{"formula": "α-TiY2O5", "xc": "DFT (r2SCAN)", "electron effective mass along [010] [mₑ]": 1.5, "electron effective mass along c [mₑ]": 1.8}
{"formula": "orthorhombic Co3NP", "sg": "Cmcm", "xc": "MACE-MPA-0 (machine-learned potential)", "softest optical mode frequency at q = 0 (negative if unstable) [cm-1]": 18.40}
{"formula": "monoclinic HfFeKS3", "sg": "P2_1/m", "xc": "DFT (r2SCAN)", "maximum spin moment within an atomic sphere [μB]": 2.61}
{"formula": "SrGa2P2", "sg": "R-3m", "case": "at 600 K", "xc": "DFT (r2SCAN)", "lattice thermal conductivity (κl) along [100] [W/m-K]": 5.3, "lattice thermal conductivity κl in the b direction [W/m-K]": 5.3, "lattice thermal conductivity along [001] [W/m-K]": 4.6}
{"formula": "YPO4(100) covered by RbErO2(0001)", "xc": "r2SCAN+rVV10", "interfacial work of separation [J/m^2]": 0.306, "closest atomic contact across the interface [Å]": 3.13, "potential step due to the interface dipole [eV]": -0.646}
{"formula": "K3Sb(10-10) covered by LaCd(110)", "xc": "r2SCAN+rVV10", "remark": "this method failed a lab check: work of separation", "interfacial work of separation [J/m^2]": 0.64}
{"formula": "tetragonal PtFeTa4", "sg": "P4/mcc", "xc": "DFT (r2SCAN)", "EFG tensor eigenvalue Vzz for Ta [×10²¹ V/m²]": 7.52, "Ta quadrupolar asymmetry parameter ηQ": 0.79, "absolute value of the nuclear quadrupole coupling constant of tantalum [MHz]": 576, "EFG tensor eigenvalue Vzz for Fe [×10²¹ V/m²]": 1.14, "Fe quadrupolar asymmetry parameter ηQ": 0.00}
{"formula": "Co(10-10)/1L-GaS", "xc": "r2SCAN+rVV10 with HSE06 band edges", "remark": "this method failed a lab check: a barrier's change between two contacts, against spectra", "Schottky barrier height for electrons [eV]": 0.663, "Schottky barrier height for holes [eV]": 2.612}
{"formula": "monoclinic SnBa2OF6", "sg": "Cc", "xc": "DFT (r2SCAN)", "remark": "signs depend on the cell's orientation", "piezoelectric strain tensor component d11 [pC/N]": 0.4, "piezoelectric strain tensor component d12 [pC/N]": 2.5, "piezoelectric strain tensor component d13 [pC/N]": -2.3, "piezoelectric strain tensor component d15 [pC/N]": -4.9, "piezoelectric strain tensor component d24 [pC/N]": -5.4, "piezoelectric strain tensor component d26 [pC/N]": 3.8}
{"formula": "tetragonal PtCo3", "sg": "I4/mmm", "xc": "DFT (r2SCAN)", "max. atomic moment [μB]": 2.12, "μ0M [T]": 1.50, "magnitude of the spin polarization at the Fermi level [%]": 70, "E(lowest non-FM order) − E(FM) [meV per magnetic atom]": 156, "experimental value": "PtCo3 (phase not stated): saturation magnetisation = 1.382 T"}
{"formula": "triclinic C5H6O4", "sg": "P-1", "xc": "r2SCAN+rVV10", "minimum hydrogen–oxygen bond distance d_min [Å]": 1.01, "minimum carbon–hydrogen bond distance d_min [Å]": 1.08, "minimum carbon–oxygen bond distance d_min [Å]": 1.23, "first-neighbor distance r(C–C) [Å]": 1.34}
{"formula": "cubic Cu4PdSb", "sg": "F-43m", "case": "under +2.25% shear between [001] and [110]", "xc": "DFT (LDA)", "near-Fermi-level density of states (DOS, window half-width ≈ 0.2 eV) [states/eV per atom]": 0.377, "energy difference ΔE with respect to the unstrained lattice [meV/atom]": 1.129, "shearing stress (τ) [GPa]": 1.261}